When antiperovskite MgCo3C [Pm-3m] is calculated with r²SCAN, the Drude plasma energy ħΩ_p is 2.31 eV, the Fermi velocity v_F (rms) is 2.39 ×10⁵ m/s and the ρλ is 22.7 ×10⁻¹⁶ Ω m². When Sc₄AlP₅ [I4/m] is calculated with r²SCAN, the modulus of rigidity (G) is 65 GPa and the modulus of elasticity is 161 GPa. We ran r2SCAN+rVV10 on Hg₄BeSe₅ [I4̄] and found that its Be-site field-gradient asymmetry parameter is 0.00, its Be quadrupolar coupling constant C_Q (absolute value) is 0.024 MHz and its highest nuclear quadrupole resonance frequency of beryllium is 0.012 MHz. When P2₁3 CoSi(110) on a Fd3̄m C(110) substrate is calculated with r2SCAN+rVV10, the minimum distance across the interface d_min is 1.87 Å. We ran HSE06 on NbRu₂Al [Fm3̄m] ((001) biaxial strain, ε_∥ = +1.5%, ε_⊥ = 0) (remark: doubtful) and found that its calculated band gap E_g is 0.29 eV. We ran r2SCAN+rVV10 on CaZn₂Sb₂ [P3̄m1] and found that its mean Bader atomic volume of calcium is 14.9 Å³, its mean Bader atomic volume of zinc is 17.3 Å³ and its mean Bader atomic volume of antimony is 38.0 Å³. When CrTi2V2O8 [P1] (gap: HSE06, wavelength: 193, period: 100, width: 36, height: 150) is calculated with Meep, on r2SCAN+U with the gap of HSE06, the wire-grid polarizer extinction ratio at 193 nm is 38.2 dB and the WGP transmission T (λ = 193 nm) is 16 %. We ran r2SCAN+U on SrNiO3 [Pm-3m] and found that its Ni 3d electron count per atom (filled states) is 8.0, its barycentre of the filled part of the Ni 3d band referenced to the Fermi energy is -3.68 eV, its O 2p electron count per atom (filled states) is 5.0 and its barycentre of the filled part of the O 2p band referenced to the Fermi energy is -2.30 eV. We ran r2SCAN+SOC on valence-band holes in In₂GeTe [I4̄2d] (remark: The undoped crystal's own electrons and holes change the coefficient by 10 μV/K or more up to 10¹⁸ per cm³ at 300 K, up to 10¹⁹ at 600 K and up to 10¹⁹ at 900 K, and the second set's often at heavier doping and lower temperature too. Those values, of which some even have their sign reversed, hang on the gap, and on giving electrons and holes the same relaxation time. r2SCAN usually makes a gap too narrow. HSE06 gives these bands a gap of 0.36 eV) and found that its Seebeck coefficient at room temperature and a carrier concentration of 1e+18 cm⁻³ is 317 uV/K, its Seebeck coefficient at room temperature and a carrier concentration of 1e+19 cm⁻³ is 225 uV/K, its Seebeck coefficient at room temperature and a carrier concentration of 1e+20 cm⁻³ is 102 uV/K and its Seebeck coefficient at room temperature and a carrier concentration of 1e+21 cm⁻³ is 37 uV/K. When ordered Cs₀.₅Rb₀.₅KPtTe₂ [C2] (-1% biaxial strain parallel to (010)) is calculated with HSE06, the calculated band gap E_g is 1.68 eV. When Cmcm Sr₃Sn₂O₇(100) on a Fm3̄m LaN(100) substrate is calculated with r2SCAN+rVV10, the work per unit area to separate the interface into two free surfaces is 0.713 J/m^2, the minimum distance across the interface d_min is 2.52 Å and the potential step due to the interface dipole is -0.765 eV. When ordered Sc₂Si₀.₅Ge₀.₅S [P2/m] is calculated with MACE-MPA-0 (machine-learned potential) (remark: without LO-TO splitting), the highest Γ-point phonon frequency is 335 cm⁻¹. When Hf in place of Si at the interface of SiO2 on Si(001), abrupt model (1.69×10¹⁴ per cm²) is calculated with HSE06 (remark: energies inside the oxide are probably several eV too high; an idealized interface; this method failed its lab check), the relative energy when substituting for Si in the bulk-like region of Si (main interface site = 0) is 4.07 eV, the relative energy of the impurity substituting for Si at the interface, referenced to the main interface site is 0.00 eV and the energy difference ΔE (Si site in the bulk-like region of SiO₂ minus main interfacial site) is 0.27 eV. When tetragonal zircon BiVO₄ (ε = +1.6% along [100], all other strain components zero) is calculated with PBE0, the lowest zone-center optical phonon frequency (negative if imaginary) is -32.73 cm⁻¹. We ran r²SCAN on SrCaGaGeN [P2₁/m] and found that its mean Bader atomic volume of strontium is 20.1 Å³, its mean Bader atomic volume of calcium is 13.8 Å³, its mean Bader atomic volume of gallium is 19.1 Å³, its mean Bader atomic volume of germanium is 36.7 Å³ and its mean Bader atomic volume of nitrogen is 19.2 Å³. We ran r²SCAN on rhodarsenide (Rh₂As) and found that its Rh 4d electron count per atom (filled states) is 8.3, its barycentre of the filled part of the Rh 4d band referenced to the Fermi energy is -2.61 eV, its As 4s electron count per atom (filled states) is 1.5, its barycentre of the filled part of the As 4s band referenced to the Fermi energy is -12.69 eV, its As 4p electron count per atom (filled states) is 3.3 and its barycentre of the filled part of the As 4p band referenced to the Fermi energy is -5.38 eV.